Computed values

When CdHgSTe [R3m] (at 0.5 GPa) is calculated with Stillinger-Weber (force field), the lowest ω_opt(Γ) (< 0 if imaginary) is 55.90 cm⁻¹.
When fluorite-type CoSi2 [Fm-3m, No. 225] (uniaxial [001] strain of -0.75%) is calculated with PET-MAD-S 1.6 (machine-learned potential), the lowest ω_opt(Γ) (< 0 if imaginary) is 302.9 cm⁻¹.
When CaCd2P2 [P-3m1, No. 164] (+1.2% (0001) biaxial strain) is calculated with GGA-PBEsol, the lowest ω_opt(Γ) (< 0 if imaginary) is 73.65 cm⁻¹, the orientation-averaged phonon thermal conductivity at 300 K is 3.383 W m-1 K-1, the in-plane (⊥ c) lattice thermal conductivity at 300 K is 3.653 W m-1 K-1, the κ_L along the c axis at 300 K is 2.844 W m-1 K-1 and the κ_l,avg (300 K, no isotope scattering) is 3.431 W m-1 K-1.
We ran GGA-PBEsol on spinel HgAl2S4 and found that its lowest ω_opt(Γ) (< 0 if imaginary) is 66.98 cm⁻¹, its orientation-averaged phonon thermal conductivity at 300 K is 4.041 W m-1 K-1 and its κ_l,avg (300 K, no isotope scattering) is 4.057 W m-1 K-1.
We ran GGA-PBEsol on YSc2AlN4 [Cmmm, No. 65] and found that its lowest ω_opt(Γ) (< 0 if imaginary) is 125.6 cm⁻¹.
When CdAs2 [I4_122, No. 98] (-2.4% (001) biaxial strain) is calculated with GGA-PBEsol, the lowest ω_opt(Γ) (< 0 if imaginary) is 47.35 cm⁻¹.
We ran r2SCAN meta-GGA on TaMoN [R3m] and found that its lowest ω_opt(Γ) (< 0 if imaginary) is 92.59 cm⁻¹, its e-ph resistivity at 300 K (I ∥ ab) is 50.86 μΩ-cm, its c-axis resistivity due to electron-phonon scattering at 300 K is 47.71 μΩ-cm, its electron-phonon coupling parameter is 0.918 and its mean free path of electrons at 300 K is 2.257 nm.
We ran PET-OMat-S+D3(BJ) (machine-learned potential) on MgZn2SeTe2 [I-4m2, No. 119] and found that its lowest ω_opt(Γ) (< 0 if imaginary) is 44.11 cm⁻¹, its orientation-averaged phonon thermal conductivity at 300 K is 7.056 W m-1 K-1, its in-plane (⊥ c) lattice thermal conductivity at 300 K is 8.157 W m-1 K-1 and its κ_l,avg (300 K, no isotope scattering) is 7.273 W m-1 K-1.
We ran GFN1-xTB (tight binding) on wurtzite GaAs and found that its lowest ω_opt(Γ) (< 0 if imaginary) is 46.31 cm⁻¹.
When HgSnCO [R3m, No. 160] ([1-100]–[0001] shear strain: +5.4%) is calculated with MACE-MPA-0 (machine-learned potential), the lowest ω_opt(Γ) (< 0 if imaginary) is 35.16 cm⁻¹.
When BPSe4 [I-4, No. 82] is calculated with GGA-PBE, the lowest ω_opt(Γ) (< 0 if imaginary) is 69.56 cm⁻¹.
We ran PET-OMAD-S (machine-learned potential) on delafossite CuAlO2 [R-3m, No. 166] (+1% (0001) biaxial strain) and found that its lowest ω_opt(Γ) (< 0 if imaginary) is 143.8 cm⁻¹, its orientation-averaged phonon thermal conductivity at 300 K is 40.32 W m-1 K-1, its in-plane (⊥ c) lattice thermal conductivity at 300 K is 35.66 W m-1 K-1, its κ_L along the c axis at 300 K is 49.63 W m-1 K-1 and its κ_l,avg (300 K, no isotope scattering) is 40.81 W m-1 K-1. Experiment gives unstrained CuAlO2 (delafossite, R-3m) a thermal conductivity of 3.5 W/(m K) (298 K, bulk material).